DFT results

Calculations on the VPt/Si (001) contact with r2SCAN with HSE06 band edges (remark: this method failed its lab check) yield a Schottky barrier Φn of 0.44 eV and a Schottky barrier Φp of 0.68 eV.